TaVGe in P4/nmm was studied in PBEsol+DMFT, where its Sommerfeld coefficient γ equals 4.479 mJ/(mol K²).

Within PBEsol+DMFT, Ni₃SbSn₂ in Cmcm, #63 is found to have a Sommerfeld coefficient γ of 7.182 mJ/(mol K²).

Within PBEsol+DMFT, C₂In₂MoZr₃ in P3m1, #156 is found to have a Sommerfeld coefficient γ of 8.008 mJ/(mol K²).

Within PBEsol+DMFT, PdPt₃ in P6₃/mmc, #194 is found to have a Sommerfeld coefficient γ of 18.044 mJ/(mol K²).

LaCoNiP2 in I-4m2 was studied in PBEsol+DMFT, where its Sommerfeld coefficient γ equals 21.885 mJ/(mol K²).

Within PBEsol+DMFT, NiPd₃ in Cmmm, #65 is found to have a Sommerfeld coefficient γ of 20.092 mJ/(mol K²).

CMo in P6₃/mmc, #194 was studied in PBEsol+DMFT, where its Sommerfeld coefficient γ equals 2.186 mJ/(mol K²). Experiment gives CMo (phase not stated) a Sommerfeld coefficient of 4.4 mJ/(mol K²) (nearly stoichiometric, composition closest to 1:1).

AuPd₃Sb₈ in R3̄, #148 was studied in PBEsol+DMFT, where its Sommerfeld coefficient γ equals 11.60 mJ/(mol K²).